Calculated properties

Calculations on Cr3Si-type Mo3Pt with r2SCAN-L yield a cell volume V of 125.7 Å³ and a number of atoms in the cell of 8. With LDA, we obtain for ZnSe (P63/mmc) a cell volume V of 72.08 Å³ and a number of formula units Z of 2. With TM, we obtain for KPtO6I (#149) a cell volume V of 139.3 Å³ and a number of atoms in the cell of 9. Calculations on NbV3O4(PO4)4 (#6) with r2SCAN+U yield a cell volume V of 340.2 Å³ and a number of formula units Z of 1. With r²SCAN, we obtain for Ni6Pt5Cu (#71) a cell volume V (24 atoms) of 307.2 Å³ and a volume per atom of 12.80 Å³. With r²SCAN, we obtain for BaAgBi (#129) a cell volume V (6 atoms) of 199.3 Å³. Calculations on NbV3O8 (#10) with PBEsol yield a cell volume V (12 atoms) of 123.5 Å³. With r²SCAN, we obtain for Cs4RbCuO2Te (#123) a cell volume V of 330.9 Å³ and a number of formula units Z of 1. With r2SCAN+SOC, we obtain for Y6SbAs3Se2 (#5) a cell volume V of 606.9 Å³ and a number of formula units Z of 2. Calculations on Au2AgZn (#123) with r²SCAN yield a cell volume V of 66.06 Å³ and a number of atoms in the cell of 4. Calculations on Sn3S4Se2 (C2/m) with r2SCAN+D3(BJ) yield a cell volume V of 435.1 Å³ and a number of atoms in the cell of 18. Calculations on AlGa3AsP3 (#160) with PBEsol yield a cell volume V (hexagonal axes) of 499.4 Å³, a number of formula units Z of 3 and a volume per atom of 20.81 Å³. Calculations on PbF2 (#194) with r2SCANh yield a cell volume V (Z = 2) of 88.80 Å³ and a volume per atom of 14.80 Å³. Calculations on defect chalcopyrite HgIn2Te4 with B3LYP yield a cell volume V (14 atoms) of 547.7 Å³. With r²SCAN, we obtain for Ti2ZrN3 (#139) a cell volume V of 126.3 Å³ and a number of formula units Z of 2. Calculations on BiRhS2 (#156) with r2SCAN+rVV10 yield a cell volume V of 83.60 Å³ and a number of atoms in the cell of 4.